Simulation summary

Crystal; Space group; Theory; Modulus of rigidity (G) [GPa]; Modulus of elasticity [GPa]; Poisson's ratio ν; Mass per unit volume [g/cm^3]; Bulk modulus −V(∂P/∂V) [GPa]; AU
MoRu₃; #25; r2SCAN meta-GGA; 171; 436; 0.27; 11.8; 317; 0.05